DFT results

When Cs4Pb9 [I4mm] is calculated with r2SCAN with spin-orbit coupling, the CBM Rashba splitting parameter calculated with r²SCAN is 1.11 eV Å, the proportion of conduction band edge spin polarization along one axis, r2SCAN meta-GGA is 50 %, the overall single-axis fraction of the CBM spin texture (r2SCAN) is 50 % and the valley splitting Δv of the valence band edge at the r²SCAN level is 0.000 meV. We ran r2SCAN with spin-orbit coupling on CdAs2 [I4122] and found that its CBM Rashba splitting parameter calculated with r²SCAN is 0.12 eV Å, its proportion of conduction band edge spin polarization along one axis, r2SCAN meta-GGA is 84 %, its overall single-axis fraction of the CBM spin texture (r2SCAN) is 84 % and its valley splitting Δv of the valence band edge at the r²SCAN level is 0.000 meV.